## Sc8GeSe4S3 in R-3m, #166
r²SCAN results
mean interband ε2 from 800 to 2500 nm: 13